DFT results

Calculations on a neutral Sn-on-Ni antisite (site 2 of 2) in AgCu3Ni2Sn2 [Pm] (32-atom cell, from the pure elements) with PET-OMat-S (machine-learned potential) yield an E_form of 1.45 eV.
Calculations on the neutral S vacancy (site 3 of 4) in Mo3WS4Se4 [P3m1, no. 156] (relative to the pure elements, supercell of 36 atoms) with MACE-MPA-0 (machine-learned potential) (remark: doubtful: it includes the strain energy of another functional's geometry) yield an E_form of 2.40 eV.
Calculations on the neutral Ge vacancy (next to 2 S and 1 Te) in a sheet of Ge4S2SeTe (relative to the pure elements, supercell of 32 atoms) with WC (remark: doubtful: it includes the strain energy of another functional's geometry) yield an E_form of 0.59 eV.
With r2SCAN, we obtain for the neutral Hf vacancy in TiZr2HfO8 [I-4, no. 82] (relative to the pure elements, supercell of 48 atoms) an E_form of 17.23 eV.